According to HSE (25% exact exchange, 33% in cubic BN) defect energies in mass action, beryllium-doped BAs with a dopant concentration of 10^19 cm⁻³, grown at 900 °C and anion share 0 (remark: in holes, at the solubility limit) has a log₁₀(doping limit/cm⁻³) of 19.08.